compound, symmetry, functional, remark, magnetic moment [μB/formula unit]
OSeZr, P213, DFT-r2SCAN, -, 0.00
Fe9PtPdNi, Amm2, DFT-PBEsol, another spin order may be lower, 24.41
Al2S4V, P3m1, DFT-r2SCAN, -, 0.00
zinc aluminum selenide (ZnAl2Se4), I-4, DFT-r2SCAN, -, 0.00
distrontium iridium tetroxide (Sr2IrO4), I4/mmm, DFT-r2SCAN, the magnetic order is undecided, 0.93
Ag2CoCu, Pmm2, DFT-r2SCAN, another spin order may be lower, 1.89
H6Rb3Re, Fm-3m, AM05, another spin order may be lower, 2.0
L10 FePt, P4/mmm, DFT-HSE06, -, 3.65
Ca3Cl9Sb, Pm-3m, r2SCAN+rVV10, -, 0.00
chalcopyrite copper indium diselenide, -, r2SCAN+rVV10, -, 0.00
IrMnO6Ti, Cmm2, r2SCAN+U, the magnetic order is undecided, 1.54
FeCd2Ag, P4/mmm, DFT-HSE06, "doubtful: the cells may differ in a second way, such as a distortion that only some of them made, so their differences needn't come from the stated change; another spin order may be lower", 3.06